Compound & Space group & Theory & Result \\
\hline
CaLi & Pm-3m & r2SCAN meta-GGA & unit cell volume 64.30 Å³; number of atoms in the cell 2 \\
MnScAsO & P4/nmm & r2SCAN+rVV10 & unit cell volume 119.2 Å³; number of formula units Z 2 \\
Po$_{2}$Bi$_{2}$S & R$\bar{3}$m & r2SCAN+D3(BJ) & unit cell volume (hexagonal axes) 492.8 Å³; number of atoms in the cell 15 \\
GaAg$_{2}$LuO$_{4}$ & C2/m & DFT (PBE) & unit cell volume 226.6 Å³; number of formula units Z 2 \\
BaSr & Pm-3m & DFT (PBEsol) & unit cell volume 110.0 Å³; number of atoms in the cell 2 \\
Co$_{2}$Ge & Pnma & PET-OMat-S (machine-learned potential) & unit cell volume (12 atoms) 139.0 Å³ \\
MnRa$_{2}$S$_{3}$ & Pnma & r2SCAN+rVV10 & unit cell volume (24 atoms) 690.5 Å³; volume per atom 28.77 Å³ \\
CuLi$_{2}$AsS$_{4}$ & Pc & DFT (PBEsol) & unit cell volume 312.7 Å³; number of atoms in the cell 16 \\
GaScN$_{2}$ & R3m & MACE-MPA-0 (machine-learned potential) & unit cell volume (hexagonal axes, 12 atoms) 158.7 Å³ \\
BiTlPd$_{3}$S$_{2}$ & R$\bar{3}$m & r2SCAN meta-GGA & unit cell volume (hexagonal axes) 429.9 Å³; number of atoms in the cell 21 \\
Sn$_{2}$Cd$_{2}$PSb$_{3}$ & C2 & MS-PBEl & unit cell volume 521.5 Å³; number of formula units Z 2; volume per atom 32.60 Å³ \\
ZnMg$_{2}$O$_{3}$ & P6$_{3}$mc & MACE-MPA-0 (machine-learned potential) & unit cell volume (Z = 2) 146.6 Å³ \\
IrRh2Fe3Co2 & Fmmm & DFT (PBEsol) & unit cell volume (Z = 4) 384.2 Å³ \\
Nb2CoRh5 & I4/mmm & DFT (PBEsol) & unit cell volume 221.3 Å³; number of formula units Z 2 \\
V$_{4}$BiAgO$_{12}$ & P$\bar{1}$ & DFT (PBE) & unit cell volume 282.0 Å³; number of atoms in the cell 18 \\
Pt4Se3SO16 & Imm2 & DFT (PBEsol) & unit cell volume 562.3 Å³; number of formula units Z 2; volume per atom 11.71 Å³ \\